Calculated properties

Task: estimate the r²SCAN result for V6WAl [Pm-3].
Answer: hull distance 75 meV/atom, cohesive energy E_c 5.04 eV per atom, total DOS at the Fermi energy 0.91 per eV per atom, bare Sommerfeld coefficient 17.28 mJ/(mol K²), crystal density 7.73 g/cm³ and DFT+SOC formation energy -0.087 eV per atom

Task: estimate the PBEsol+DMFT result for tetragonal Hf₃FeIr₂ [P4/mmm, tetragonal] (+1.2% (001) biaxial strain).
Answer: γ_el 28.464 mJ/(mol K²)

Task: estimate the PBEsol+DMFT result for the (11-20) surface of Cr4AuGaC2 [P-6m2] (4.3 Å film).
Answer: γ_el 73.112 mJ/(mol K²)

Task: estimate the r²SCAN result for monoclinic Hg₅Tl₂Te [Cm, monoclinic].
Answer: cohesive energy E_c 1.19 eV per atom, total DOS at the Fermi energy 0.06 per eV per atom, bare Sommerfeld coefficient 1.20 mJ/(mol K²), crystal density 10.43 g/cm³ and DFT+SOC formation energy -0.066 eV per atom